## cubic perovskite SrNbO3 in Pm-3m
DFT (r2SCAN) results
Raman efficiency of the strongest peak: 0 ×10⁻⁹ per cm per sr
differential Raman cross section per unit volume summed over all lines: 0 ×10⁻⁹ per cm per sr